With PBE, we obtain for hexagonal ZnWO4 (space group P63mc, hexagonal) a unit cell volume of 317.5 Å³, a number of formula units Z of 2 and a volume per atom of 26.46 Å³.
With r2SCAN+U, we obtain for spinel Ni2GeO4 a unit cell volume of 559.4 Å³ and a number of atoms in the cell of 56.
Calculations on face-centered cubic Cu with PBE yield a unit cell volume (4 atoms) of 47.50 Å³.
Calculations on MgAu2S2 (space group P41212) with r²SCAN yield a unit cell volume of 462.0 Å³ and a number of atoms in the cell of 20.
With HSE06, we obtain for tetragonal CsInS2 (space group I-4m2, tetragonal) a unit cell volume of 237.4 Å³ and a number of formula units Z of 2.
With r²SCAN, we obtain for tetragonal La2Ir4Ge3P (space group P-4m2, tetragonal) a unit cell volume of 183.6 Å³ and a number of formula units Z of 1.
Calculations on tetragonal MnU2O6 (space group P42/mnm, tetragonal) with PBEsol yield a unit cell volume (18 atoms) of 247.0 Å³.
Calculations on orthorhombic ordered Sn0.5Ge0.2Si0.3 (space group Imm2, orthorhombic) with PBEsol yield a unit cell volume (20 atoms) of 548.6 Å³ and a volume per atom of 27.43 Å³.
Calculations on MgHg3O4 (space group Pm) with MACE-MPA-0 (machine-learned potential) yield a unit cell volume of 134.1 Å³, a number of formula units Z of 1 and a volume per atom of 16.76 Å³.
With rVV10, we obtain for Sb4STe5 (space group Cm) a unit cell volume (20 atoms) of 656.2 Å³.
Calculations on alpha-quartz SiO2 (space group P3221, trigonal) with PBEsol yield a unit cell volume of 116.1 Å³, a number of atoms in the cell of 9 and a volume per atom of 12.90 Å³.
With HISS, we obtain for tetragonal HfTa2O4 (space group I41/amd, tetragonal) a unit cell volume (Z = 4) of 304.4 Å³.